First-principles data

tetragonal Ca2MgNi4Ge3 (P-4m2) by DFT-r2SCAN => energy above the hull (EAH) 52 meV atom⁻¹, E_coh 4.07 eV per atom, D(EF) 0.61 per eV per atom, Sommerfeld parameter γ from the bare DOS at EF 14.4 mJ/(mol K²), crystallographic density Dx 5.59 g/cm^3